Computed values

In4N2PAs (I-4), -1.5% biaxial strain in the (001) plane / PET-OMAD-S (machine-learned potential) / lowest optical phonon at the zone centre (negative if imaginary): 70.29 cm⁻¹